Calculated properties

Formula  Symmetry  System  Functional  Result  measured
Yb2O2S  P-3m1  -  DFT (r2SCAN)  elastic shear modulus 71.8 GPa; Young's modulus E 181 GPa; Poisson's ratio 0.26; mass density 8.75 g/cm3; bulk modulus −V(∂P/∂V) 127 GPa; universal anisotropic index 0.10  density 8.69 g/cm³ (X-ray)
Y5Sc4  I4/mmm  -  DFT (r2SCAN)  elastic shear modulus 24.4 GPa; Young's modulus E 61.6 GPa; Poisson's ratio 0.26; mass density 3.88 g/cm3; bulk modulus −V(∂P/∂V) 43.2 GPa; universal anisotropic index 1.3  -
Sc5ZrC4  C2/m  -  DFT (r2SCAN)  elastic shear modulus 86 GPa; Young's modulus E 208 GPa  -
In2CrTeO8  Cmmm  -  DFT (r2SCAN)  elastic shear modulus 83.0 GPa; Young's modulus E 217 GPa; Poisson's ratio 0.31; mass density 6.34 g/cm3; bulk modulus −V(∂P/∂V) 183 GPa; universal anisotropic index 2.4  -
HoPdBi  F-43m  -  DFT (r2SCAN)  elastic shear modulus 42.9 GPa; Young's modulus E 111 GPa; Poisson's ratio 0.29; mass density 10.8 g/cm3; bulk modulus −V(∂P/∂V) 89.6 GPa; universal anisotropic index 0.02  -
La2Mg12Ag7  P-6  -  DFT (r2SCAN)  elastic shear modulus 13.6 GPa; Young's modulus E 37.7 GPa; Poisson's ratio 0.38; mass density 4.73 g/cm3; bulk modulus −V(∂P/∂V) 53.8 GPa; universal anisotropic index 8.1  -
YScO3  R3c  -  DFT (r2SCAN)  elastic shear modulus 78 GPa; Young's modulus E 200 GPa  -
Zr2Ru5Si3  Cmc21  -  DFT (r2SCAN)  elastic shear modulus 80.8 GPa; Poisson's ratio 0.34; mass density 8.65 g/cm3; bulk modulus −V(∂P/∂V) 225 GPa; bulk-to-shear modulus ratio 2.80  -
NiAu3  P4/mmm  -  r²SCAN+rVV10  elastic shear modulus 37 GPa; Young's modulus E 104 GPa  -
La11V12O36  P1  -  r²SCAN+U  elastic shear modulus 84 GPa; Young's modulus E 218 GPa  -
Sc4Co7Si6  Im-3m  -  DFT (r2SCAN)  elastic shear modulus 117 GPa; Young's modulus E 282 GPa; Poisson's ratio 0.21; mass density 5.64 g/cm3; bulk modulus −V(∂P/∂V) 159 GPa; universal anisotropic index 0.06  -
La2Ir3CuGa4  P-4m2  -  DFT (r2SCAN)  elastic shear modulus 17.5 GPa; Young's modulus E 50.2 GPa; Poisson's ratio 0.44; mass density 10.5 g/cm3; bulk modulus −V(∂P/∂V) 130 GPa; universal anisotropic index 3.2  -
AgGaTeS  Cc  -  r²SCAN+rVV10  elastic shear modulus 18.1 GPa; Young's modulus E 49.1 GPa; Poisson's ratio 0.36; mass density 5.53 g/cm3; bulk modulus −V(∂P/∂V) 57.9 GPa; universal anisotropic index 1.0  -
TaMoRuPt  Pmmm  -  DFT (r2SCAN)  elastic shear modulus 133 GPa; Young's modulus E 345 GPa; Poisson's ratio 0.30; mass density 15.5 g/cm3; bulk modulus −V(∂P/∂V) 284 GPa; universal anisotropic index 1.0  -
PbMoO4  P21/c  -  DFT (r2SCAN)  elastic shear modulus 24 GPa; Young's modulus E 60 GPa  PbMoO4 (I41/a): shear modulus 25.05 GPa (298 K, Hill average from single-crystal elastic constants, ultrasonic pulse), Young's modulus 66 GPa
Sc4SiS2  Pnma  spin-unpolarized  DFT (r2SCAN)  elastic shear modulus 46.1 GPa; Young's modulus E 118 GPa  -
RhPS4  P-1  -  r²SCAN+rVV10  elastic shear modulus 12.3 GPa; Young's modulus E 31.1 GPa; Poisson's ratio 0.26; mass density 3.38 g/cm3; bulk modulus −V(∂P/∂V) 15.6 GPa; universal anisotropic index 6.9  -
BiCrTaO6  Cmm2  -  r²SCAN+U  elastic shear modulus 86.2 GPa; Young's modulus E 225 GPa; Poisson's ratio 0.31; mass density 8.15 g/cm3; bulk modulus −V(∂P/∂V) 190 GPa; universal anisotropic index 1.9  -
RaTa7O9  P4/mmm  -  DFT (r2SCAN)  elastic shear modulus 148 GPa; Young's modulus E 366 GPa  -
Y5SnSe5  C2/m  -  r²SCAN+rVV10  elastic shear modulus 40.7 GPa; Young's modulus E 100 GPa; Poisson's ratio 0.23; mass density 5.36 g/cm3; bulk modulus −V(∂P/∂V) 62.2 GPa; universal anisotropic index 0.92  -
Ta3Mn2  P4/mmm  -  DFT (r2SCAN)  elastic shear modulus 112 GPa; Young's modulus E 291 GPa; Poisson's ratio 0.30; mass density 14.5 g/cm3; bulk modulus −V(∂P/∂V) 241 GPa; universal anisotropic index 0.25  -
La2O2(O2)  C2/m  -  DFT (r2SCAN)  elastic shear modulus 50.9 GPa; Young's modulus E 135 GPa; Poisson's ratio 0.32; mass density 6.23 g/cm3; bulk modulus −V(∂P/∂V) 123 GPa; universal anisotropic index 0.71  -
Ba2AlNbO6  R-3m  -  DFT (r2SCAN)  elastic shear modulus 70.5 GPa; Young's modulus E 181 GPa; Poisson's ratio 0.28; mass density 6.06 g/cm3; bulk modulus −V(∂P/∂V) 140 GPa; universal anisotropic index 0.45  -
Mg2MnO3  P-3m1  -  r²SCAN+U  elastic shear modulus 105 GPa; Young's modulus E 260 GPa; Poisson's ratio 0.24; mass density 4.25 g/cm3; bulk modulus −V(∂P/∂V) 164 GPa; universal anisotropic index 0.18  -